According to r²SCAN+rVV10, Cs2NpSnS4 in P2/m, #10 has an electron band mass of 6.80 m0.
At the DFT (r2SCAN) level, Cs2Al2Sb2O7 in P-3m1, #164 shows a calculated min. direct gap (incl. SOC) of 4.08 eV.
According to rev-vdW-DF2, BiSF in P6_3mc, #186 has a volume per atom of 21.7 Å^3/atom.
According to r²SCAN+rVV10, a ScSe(100)/WC(10-10) junction has an ideal work of separation (W_sep) of 2.64 J m⁻², a shortest interfacial contact distance of 2.13 angstrom and a contact potential difference (CPD) of -2.41 eV.
At the r²SCAN+SOC level, a Ge atom occupying a Si lattice site in Ta2RuSi2 in C2/m, #12 (substituted fraction x = 1/12) (remark: doubtful: it includes the strain energy of another functional's geometry) shows a substitution energy E_sub of 0.92 eV.
According to DFT (r2SCAN), BaFeGa3 in Pm-3m, #221 has a reflectivity at 450 nm of 59 %, a reflectivity at 550 nm of 49 %, a reflectivity at 633 nm of 57 % and a reflectivity at 650 nm of 57 %.
At the r²SCAN+rVV10 and r²SCAN level, AlAsS4 in I222, #23 shows a dimensionless Fröhlich coupling strength for electrons of 0.840, an electron-polaron binding energy E_b of 43 meV, an electron effective mass including polaronic renormalisation of 1.1 m0, a Fröhlich coupling constant α for holes of 1.13, a polaron binding energy for holes of 57 meV and a hole polaron effective mass of 2.2 m0.
According to DFT (r2SCAN), the (100) surface plane of Gd2Ir3Al9 in Cmcm, #63 (top layer GdIrAl2, then Al) has a workfunction of 4.14 eV.